DFT results

formula & functional & remark & work of separation [J/m²] \\
\hline
cubic Ni3Si (111) on top of tetragonal LaCuOSe (101) & r²SCAN+rVV10 & this method failed a lab check: work of separation & 1.46 \\